rhombohedral CaMg2Cu9 (#166) was studied in r2SCAN meta-GGA, where its energy width ΔE of the hyperbolic window equals 0.00 eV and its average interband ε₂ between 800 and 2500 nm equals 42.
tetragonal Ca2RhAg (#123) was studied in r2SCAN meta-GGA, where its number of 4d electrons per rhodium atom in filled states equals 9.0, its mean energy of the filled rhodium 4d states measured from the Fermi level equals -1.43 eV, its number of 4d electrons per silver atom in filled states equals 9.9 and its mean energy of the filled silver 4d states measured from the Fermi level equals -5.22 eV.
Within HSE06 hybrid DFT, an oxygen monovacancy in Te33.33O66.67 glass (mean of the individual site values) (remark: this method failed its lab check; a learned potential made the glass) is found to have a (+2/−2) thermodynamic transition level above the valence band edge of 2.29 eV and a (+2/−2) thermodynamic transition level below the conduction band edge of 1.64 eV.
Within r2SCAN meta-GGA, SrPt2GeSi (P4/nmm) is found to have an E_f of -0.9 eV/atom.